{"formula": "KScHf2O6", "sg": "Amm2, No. 38", "xc": "r²SCAN", "unit cell volume [Å³]": 272.5, "number of atoms in the cell": 20}
{"formula": "Nb2IrCo3", "sg": "R-3m, No. 166", "xc": "r2SCAN+rVV10", "unit cell volume (hexagonal axes) [Å³]": 237.5, "number of atoms in the cell": 18}
{"formula": "RePdP2", "sg": "Pmn2_1, No. 31", "xc": "r2SCAN+rVV10", "unit cell volume (Z = 2) [Å³]": 115.5, "volume per atom [Å³]": 14.44}
{"formula": "Pb2ZrHfO6", "sg": "P4/mmm, No. 123", "xc": "GGA-PBE", "unit cell volume [Å³]": 145.3, "number of formula units Z": 1, "volume per atom [Å³]": 14.53}
{"formula": "NaAlSe2", "sg": "I-42d", "xc": "GGA-PBEsol", "unit cell volume (Z = 4) [Å³]": 412.5, "volume per atom [Å³]": 25.78}
{"formula": "iridium monoboride (IrB)", "sg": "P6_3mc, No. 186", "xc": "r²SCAN", "unit cell volume [Å³]": 52.48, "number of formula units Z": 2, "volume per atom [Å³]": 13.12}
{"formula": "inverse Heusler Mn2CoAl", "xc": "MACE-MPA-0 (machine-learned potential)", "unit cell volume [Å³]": 187.3, "number of formula units Z": 4}
{"formula": "CdHgSSe", "sg": "P3m1, No. 156", "xc": "Stillinger-Weber (force field)", "unit cell volume [Å³]": 105.5, "number of formula units Z": 1}
{"formula": "MgZnSiO4", "sg": "I2_12_12_1, No. 24", "xc": "GGA-PBEsol", "unit cell volume [Å³]": 317.3, "number of formula units Z": 4}
{"formula": "Fe2AsI", "sg": "P-6m2", "xc": "MACE-MPA-0 (machine-learned potential)", "unit cell volume [Å³]": 77.05, "number of formula units Z": 1, "volume per atom [Å³]": 19.26}
{"formula": "KBr2Cl", "sg": "P4/nmm, No. 129", "xc": "r²SCAN", "unit cell volume [Å³]": 290.2, "number of atoms in the cell": 8}
{"formula": "alpha-quartz silica", "sg": "P3_121, No. 152", "xc": "PBE+D3(BJ)", "unit cell volume [Å³]": 109.3, "number of atoms in the cell": 9}